DFT results

[r²SCAN] SrZnF5 (C2/c) (remark: has imaginary modes): phonon ω_min (imaginary modes negative) = -26 cm^-1
[r²SCAN with HSE06's shift] glassy Se62Ge38 (remark: a learned potential made the glass): refractive index at a wavelength of 1550 nm = 2.715